{"formula": "antifluorite Na₂S", "xc": "PET-OMAD-S (machine-learned potential)", "mean linear expansion coefficient α at room temperature [ppm/K]": 32.08, "heat-capacity-weighted average of the mode Grüneisen parameters at room temperature": 1.605, "C_P(T = 300 K) [J/(mol K)]": 73.98, "S at 298.15 K [J/(mol K)]": 97.59, "measured": "heat capacity 82.8 J/(mol K) (298 K), standard entropy 23.4 cal/(mol K) (298 K)"}